According to r²SCAN+rVV10, Ti$_2$MnNiGeSi (Pmn2$_1$, No. 31) has a unit cell volume (Z = 2) of 165.8 Å³ and a volume per atom of 13.82 Å³.

According to DFT-r2SCAN, Ga3Al3O8 (R3m) has a unit cell volume (hexagonal axes) of 919.8 Å³ and a number of atoms in the cell of 84.

At the r²SCAN+rVV10 level, C$_{12}$H$_{12}$N$_2$O$_2$S$_2$ (P-1, No. 2) shows a unit cell volume (60 atoms) of 584.4 Å³ and a volume per atom of 9.740 Å³.

According to DFT-r2SCAN, intermetallic TiMoCu$_6$ (Pmm2, No. 25) has a unit cell volume (8 atoms) of 100.9 Å³.

According to r²SCAN+U, the lithium nickel iron oxide Li$_3$NiFe$_4$O$_8$ (C2/m, No. 12) has a unit cell volume of 293.8 Å³ and a number of formula units Z of 2.

At the DFT-r2SCAN level, CrPd4 (I4/m) shows a unit cell volume of 147.6 Å³ and a number of atoms in the cell of 10.

According to DFT-r2SCAN, the lithium aluminum selenide Li$_5$AlSe$_4$ (P2$_1$/m, No. 11) has a unit cell volume of 388.0 Å³ and a number of formula units Z of 2.

At the SevenNet-l3i5+D3(BJ) (machine-learned potential) level, RbO$_3$F (R3m, No. 160) shows a unit cell volume (hexagonal axes, 15 atoms) of 329.6 Å³.

At the DFT-PBEsol level, the uranium iridium silicide UIrSi$_3$ (I4mm, No. 107) shows a unit cell volume of 164.8 Å³, a number of atoms in the cell of 10 and a volume per atom of 16.48 Å³.

At the MACE-MPA-0+D3(BJ) (machine-learned potential) level, W4S3O5 (Cm) shows a unit cell volume of 440.5 Å³, a number of atoms in the cell of 24 and a volume per atom of 18.35 Å³.

At the r²SCANh level, Ca$_8$Ni$_{15}$SiO$_{24}$(O$_2$)$_8$ (Pm, No. 6) shows a unit cell volume of 810.9 Å³, a number of atoms in the cell of 64 and a volume per atom of 12.67 Å³.

According to PET-OMat-S (machine-learned potential), Ni2Cu4SnSb7 (Pm) has a unit cell volume of 290.4 Å³, a number of atoms in the cell of 14 and a volume per atom of 20.74 Å³.